Calculated properties

CuIn2 (Fm-3m) | DFT (r2SCAN) | shear modulus 33.6 GPa | Young's modulus 87.0 GPa | Poisson ratio 0.29 | density 7.81 g/cm³ | hydrostatic bulk modulus 70.4 GPa | universal anisotropy index 0.02
GeSi2O6 (C2) | DFT (r2SCAN) | shear modulus 38 GPa | Young's modulus 88 GPa
NbCoSi (Pnma) | DFT (r2SCAN) | shear modulus 141 GPa | Young's modulus 353 GPa | Poisson ratio 0.25 | density 7.55 g/cm³ | hydrostatic bulk modulus 235 GPa | universal anisotropy index 0.18
ScNi9Sb2 (P4/mmm) | DFT (r2SCAN) | shear modulus 83.2 GPa | Young's modulus 216 GPa | Poisson ratio 0.30 | density 9.05 g/cm³ | hydrostatic bulk modulus 180 GPa | universal anisotropy index 0.22
TiAl5 (P2/m) | DFT (r2SCAN) | shear modulus 51 GPa | Young's modulus 130 GPa
La2Pd3AgSn4 (P-4m2) | DFT (r2SCAN) | shear modulus 28.6 GPa | Young's modulus 78.1 GPa | Poisson ratio 0.36 | density 8.48 g/cm³ | hydrostatic bulk modulus 95.0 GPa | universal anisotropy index 0.35
ZrNiZnIn (F-43m) | DFT (r2SCAN) | shear modulus 48.1 GPa | Young's modulus 128 GPa | Poisson ratio 0.33 | density 8.34 g/cm³ | hydrostatic bulk modulus 129 GPa | universal anisotropy index 0.98
NiTh5N4 (Cmcm) | DFT (r2SCAN) | shear modulus 74 GPa | Young's modulus 192 GPa
Ag3Al4 (C2/m) | DFT (r2SCAN) | shear modulus 34.5 GPa | Young's modulus 92.9 GPa | Poisson ratio 0.34 | density 6.24 g/cm³ | hydrostatic bulk modulus 98.8 GPa | universal anisotropy index 1.3
Sc2InSe (R3m) | DFT (r2SCAN) | shear modulus 39.9 GPa | Young's modulus 101 GPa | Poisson ratio 0.27 | density 5.22 g/cm³ | hydrostatic bulk modulus 72.3 GPa | universal anisotropy index 0.26
Y2ZrZn3 (P-3m1) | DFT (r2SCAN) | shear modulus 34.1 GPa | Young's modulus 89.0 GPa | Poisson ratio 0.30 | density 6.09 g/cm³ | hydrostatic bulk modulus 75.6 GPa | universal anisotropy index 1.7
Hf4N3 (C2/m) | DFT (r2SCAN) | shear modulus 124 GPa | Young's modulus 317 GPa